According to r²SCAN+rVV10, Al0.53Y0.24Hf0.23O1.61 glass (remark: a learned potential made the glass) has a high-frequency relative permittivity (ε_∞) of 3.47 and a static dielectric constant of 13.3.